First-principles data

| crystal | symmetry | theory | result |
|---|---|---|---|
| LaRu₂BGe₂ | P4/mmm | r²SCAN | volume of the unit cell (6 atoms) 98.27 Å³; volume per atom 16.38 Å³ |
| Li₃Al₂ | R3̄m | RPBE | volume of the unit cell (hexagonal axes, Z = 3) 250.1 Å³ |